DFT results

Rb$_{3}$Ta(O$_{2}$)$_{4}$ (I$\bar{4}$2m, no. 121) was studied in r²SCAN, where its cohesive energy with spin-orbit coupling equals 4.27 eV/atom. Na$_{2}$Ca$_{3}$HfO$_{6}$ (C2/m, no. 12) was studied in r²SCAN, where its cohesive energy with spin-orbit coupling equals 5.62 eV/atom. Within r²SCAN, ordered Hf$_{0.5}$Zr$_{0.5}$O$_{2}$ (I4$_{1}$md, no. 109) is found to have a cohesive energy with spin-orbit coupling of 7.56 eV/atom. Na2PtCl2F4 (C2/m) was studied in r²SCAN, where its cohesive energy with spin-orbit coupling equals 3.43 eV/atom. CaWO$_{4}$·2H$_{2}$O (C2/c, no. 15) was studied in r²SCAN+rVV10, where its cohesive energy with spin-orbit coupling equals 4.99 eV/atom. Li$_{4}$OsO$_{5}$ (I4/m, no. 87) was studied in r²SCAN, where its cohesive energy with spin-orbit coupling equals 4.65 eV/atom. Within r²SCAN, Rb$_{2}$Os$_{3}$O$_{5}$Cl$_{7}$ (C2/c, no. 15) is found to have a cohesive energy with spin-orbit coupling of 4.07 eV/atom. Within r²SCAN, Hf2ON2 (P1) is found to have a cohesive energy with spin-orbit coupling of 7.35 eV/atom.